Formula & Space group & Method & Remark & Result \\
\hline
Ni2RuPtAl4 & R-3m & r²SCAN & elastically unstable & mass density 8.40 g/cm3 \\
CuGa3O6 & Pna21 & r²SCAN & - & mass density 6.08 g/cm3; energy relative to the most stable decomposition products 43 meV/atom; cohesive energy 4.62 eV/atom \\